Task: estimate the PBEsol, with HSE06's band energies result for tetragonal AgCd2InS4 (space group I-42m, #121).
Answer: weighted electron mobility μ(m*_DOS/me)^(3/2) 37 cm²/(V s) and μe ∥ c in a uniaxial crystal 540 cm²/(V s)

Q: What does r2SCAN give for tetragonal Ca2Cu3AgSn4 (space group P-4m2, #115)?
A: The ħω_p is 5.64 eV, the vF,rms is 8.66 ×10⁵ m/s, the λ × ρ0 is 13.8 ×10⁻¹⁶ Ω m², the lowest free-carrier plasma energy is 5.24 eV, the max. plasma freq. is 5.82 eV and the ρ0λ along the best axis is 12.7 ×10⁻¹⁶ Ω m².

Q: What does r2SCAN give for ScAlO3 (space group P21/m) (at 600 K)?
A: The size of cubic forces relative to harmonic forces in per cent for classical thermal motion is 18, the four-phonon percentage of the total scattering rate of heat-carrying phonons is 6 and the percentage of κ_lat carried by phonon coherences is 6.

Q: What does r2SCAN+U give for monoclinic MnTi23O48 (space group Cm, #8)?
A: The bulk modulus K is 196 GPa.

Task: estimate the r2SCAN+rVV10 result for orthorhombic Cs2HgBr (space group Cmcm, #63).
Answer: volume-specific absorption cross-section σ_abs/V of a small sphere in H₂O (400–700 nm) 10 μm²/μm³ and volume-specific absorption cross-section σ_abs/V of a small sphere in H₂O (700–1350 nm) 23 μm²/μm³

Q: What does r2SCAN with HSE06 band edges give for a niobium-on-tungsten substitution in barium tungstate-II (site multiplicity 4, Wyckoff letter e, coordinates 0.01 0.16 0.42) (remark: further charges may be stable)?
A: The E_CBM - E(2+/+) is 4.20 eV.

Q: What does r2SCAN+rVV10 give for C6H10NNaO9S (space group P-1)?
A: The electron effective mass is 27.00 m_e.

Q: What does r2SCAN+rVV10 give for a-Zr–Al–Hf–Y–O (16.8 at.% Zr, 11.1 at.% Al, 3.9 at.% Hf, 3.9 at.% Y and 64.2 at.% O) (remark: a learned potential made the glass)?
A: The minimum thermal conductivity κ_min at 300 K from the Cahill model is 1.1 W/mK, the high-temperature limit of the Cahill-Pohl minimum thermal conductivity is 1.3 W/mK, the vL is 5.98 km s⁻¹ and the transverse sound velocity is 3.17 km s⁻¹.

Q: What does HSE06 give for a copper-on-silicon substitution in a-Si4N2O5 (mean across sites) (remark: this method failed its lab check in oxides; a learned potential made the glass; HSE06 spreads holes too much in silica; only 1 of 6 sites gave a value)?
A: The Hubbard correlation energy U_eff of the center with charge -1 is 1.19 eV.

Task: estimate the HSE06 result for monoclinic Y6CN2S3 (space group C2/m, #12).
Answer: calculated VBM–CBM gap 0.00 eV

Task: estimate the r2SCAN+rVV10 result for R-3m RbSmS2(10-14) on Pnma SnSe(100).
Answer: interface separation energy 0.52 J/m2, minimum interfacial distance 2.88 Å and interface dipole potential step ΔV -0.87 eV

Task: estimate the PET-OMAD-S (machine-learned potential) result for Hf2InAl (space group P4/mmm).
Answer: second-order elastic constant C44 77.76 GPa, Poisson's ratio (Voigt–Reuss–Hill average) 0.273, polycrystalline longitudinal sound velocity 4.163 km s⁻¹, transverse acoustic velocity vT in polycrystalline form 2.325 km s⁻¹ and Debye temperature from elastic constants 285.6 K

Task: estimate the HSE06 result for orthorhombic HfNb2C2 (space group Immm, #71).
Answer: minimum optical phonon frequency ω_min at the Γ point (imaginary modes negative) 138.7 1/cm

Q: What does r2SCAN+rVV10 with HSE06 band edges give for a magnesium-on-copper substitution in monoclinic CuCdAlTe3 (space group Cm, #8) (in the growth regime where the defect forms most readily)?
A: The formation energy with the Fermi level at midgap is 0.72 eV.

Task: estimate the r2SCAN with HSE06 band edges result for Al on Sn's site in tetragonal SrSnO3 (space group I4/mcm) (remark: further charges may be stable).
Answer: emission bandwidth at 300 K for electron capture by a center of charge 0 0.63 eV

Task: estimate the r2SCAN+rVV10 result for a film of monoclinic SrBiO3(011) on hexagonal ScAl3C3(0001).
Answer: interface separation energy 3.20 J/m2 and minimum interfacial distance 1.98 Å